Simulation summary

At the Boltzmann equation in r2SCAN+U, with Ga's mass set to 52 level, spinel cobalt gallate (temperature: 300, mass of: Ga, mass: 52.0) shows a mean fractional linewidth ⟨Γ/ω⟩ at room temperature from the phonon BTE (r2SCAN+U, one element assigned a different mass) of 1.44 %, a relative coherence contribution to the lattice thermal conductivity at room temperature (BTE, r2SCAN+U, mass of one element modified) of 3.76 %, a four-phonon scattering fraction for heat-carrying phonons at room temperature (BTE, r2SCAN+U, one element's mass changed) of 3.4 % and a κ-weighted median phonon MFP at room temperature with mass substitution on one element (Boltzmann transport, r2SCAN with Hubbard U) of 136.0 nm.